| Formula | Symmetry | Theory | B0 [GPa] |
|---|---|---|---|
| tetragonal TiCrMn2 | #123 | r²SCAN | 78 |
| trigonal CaBiAsO6 | #149 | MACE-MPA-0 (machine-learned potential) | 102 |
| triclinic RbCdInIBr5 | #1 | MACE-MPA-0+D3(BJ) (machine-learned potential) | 12 |
| Mg3Ag4In | R-3m | r²SCAN | 75 |